Calculated properties

| Compound | Symmetry | Functional | Result |
|---|---|---|---|
| hexagonal CaNi<sub>2</sub>Rh<sub>3</sub> | P6/mmm | r²SCAN | volume of the unit cell (6 atoms) 92.76 Å³ |
| triclinic VS<sub>2</sub>IBr | P-1 | rev-vdW-DF2 | conventional cell volume 249.4 Å³; number of atoms in the cell 10; volume per atom 24.94 Å³ |